Calculated properties

Formula, Symmetry, Functional, Remark, Result
ZrF4·3H2O, "P21/c, No. 14", r²SCAN+rVV10, -, theoretical electronic band gap 5.96 eV
UOI3, "C2/m, No. 12", HSE06, -, theoretical minimum direct energy gap 1.41 eV
MgMo2O5, Cmcm, r²SCAN+U, -, first-neighbor distance r(Mo–O) 1.88 Å; first-neighbor distance r(Mg–O) 2.02 Å
ordered PdSn0.5Ge0.5, "Pmn21, No. 31", r2SCAN, -, main component Vzz of the EFG tensor at Sn -11.7 ×10²¹ V/m²; Sn quadrupolar asymmetry parameter ηQ 0.02; main component Vzz of the EFG tensor at Ge -5.36 ×10²¹ V/m²; Ge quadrupolar asymmetry parameter ηQ 0.57; modulus of the germanium nuclear quadrupole coupling e²Qq/h 25.4 MHz; highest pure quadrupole resonance frequency of germanium 4.12 MHz
TaNiGa, Pnma, r2SCAN, -, incompressibility 205 GPa
Cs2K3CuAs2, P63/mmc, r²SCAN+rVV10, -, energy separation between the two highest valence bands 0.00 eV
RbNaSn2As2, "P3m1, No. 156", r²SCAN+rVV10, -, energy separation between the two highest valence bands 0.73 eV
C32H24Br4N8O10Zn, "P-1, No. 2", r²SCAN + spin-orbit coupling, -, SOC-induced valence-band spin splitting 0.00 meV; VB spin-splitting coefficient α 0.00 eV Å; conduction-band spin splitting 0.00 meV; linear spin-splitting coefficient of the conduction band 0.00 eV Å
CuFeO(AsO4), "Pnma, No. 62", r²SCAN+U, not an altermagnet, current spin polarization along the optimal direction 0.00 %; maximum altermagnetic spin splitting 0.00 eV; average altermagnetic (AM) splitting of opposite-spin bands 0.000 eV
ScIrS3, R-3, r²SCAN+rVV10, -, mass per unit volume 6.02 g/cm³; energy relative to competing phases 112 meV/atom; E_coh per atom 5.46 eV/atom
Ca2Fe3O8, "P-1, No. 2", r²SCAN+U, -, ratio of bulk to shear moduli (K/G) 2.59; longitudinal wave speed cL 6.56 km s⁻¹; transverse sound velocity 3.31 km s⁻¹; Debye sound velocity vD 3.71 km s⁻¹; ΘD 482 K; minimal lattice thermal conductivity (k_min) 1.4 W/(m·K)
Ni2In3(01-11) (P-3m1)/germanium(100) (Fd-3m) interface, -, r²SCAN+rVV10, this method failed a lab check: work of separation, work of separation per unit area 1.78 J/m2